Simulation summary

compound & symmetry & system & functional & remark & result \\
\hline
Li2B6O9F2 & Cc & interstitial H (H_i) & r²SCAN with HSE06 band edges & - & (+/-) thermodynamic transition level above the valence band edge 4.38 eV; (+/-) thermodynamic transition level below the conduction band edge 3.73 eV \\
orthorhombic SbAsSe$_{3}$ & Pnma, No. 62 & antimony-site samarium & r²SCAN+rVV10 with HSE06 band edges & further charges may be stable; 4f levels left out & (2+/0) thermodynamic transition level above the valence band edge 0.06 eV; (2+/0) thermodynamic transition level below the conduction band edge 0.87 eV; (0/2-) thermodynamic transition level above the valence band edge 0.84 eV; (0/2-) thermodynamic transition level below the conduction band edge 0.10 eV \\
Li4TaNb3O12 & R3 & Cr replacing Li (Cr_Li), Wyckoff position 3a (0, 0, 0.5) & r²SCAN with HSE06 band edges & further charges may be stable & (5+/4+) thermodynamic transition level above the valence band edge 1.31 eV; (5+/4+) thermodynamic transition level below the conduction band edge 3.72 eV; (4+/3+) thermodynamic transition level above the valence band edge 1.40 eV; (4+/3+) thermodynamic transition level below the conduction band edge 3.63 eV; (3+/2+) thermodynamic transition level above the valence band edge 1.87 eV; (3+/2+) thermodynamic transition level below the conduction band edge 3.16 eV \\
β-Ga2O3 & - & Be–Li complex (Be_Ga–Li_Ga) & HSE & the host may rearrange around Be_Ga–Li_Ga(+1) & (+/0) thermodynamic transition level above the valence band edge 1.14 eV; (+/0) thermodynamic transition level below the conduction band edge 3.05 eV \\
CuAu-ordered CuAlS2 & - & Mg replacing Cu (Mg_Cu) & HSE & further charges may be stable & (+/-) thermodynamic transition level above the valence band edge 2.64 eV; (+/-) thermodynamic transition level below the conduction band edge 0.12 eV \\
chalcopyrite AgInS2 & I-42d & S on In's site & HSE & - & (2+/+) thermodynamic transition level above the valence band edge 0.27 eV; (2+/+) thermodynamic transition level below the conduction band edge 1.26 eV; (+/0) thermodynamic transition level above the valence band edge 0.45 eV; (+/0) thermodynamic transition level below the conduction band edge 1.08 eV; (0/-) thermodynamic transition level above the valence band edge 0.83 eV; (0/-) thermodynamic transition level below the conduction band edge 0.70 eV \\
Cu2Ga2SeS3 & C2 & Cu on Ga's site & HSE & - & (-/2-) thermodynamic transition level above the valence band edge 0.95 eV; (-/2-) thermodynamic transition level below the conduction band edge 0.98 eV \\
HfTiO4 & P-1 & Al on Ti's site & DD-RSH-CAM & - & (+/0) thermodynamic transition level above the valence band edge 1.66 eV; (+/0) thermodynamic transition level below the conduction band edge 4.40 eV; (0/-) thermodynamic transition level above the valence band edge 1.95 eV; (0/-) thermodynamic transition level below the conduction band edge 4.11 eV \\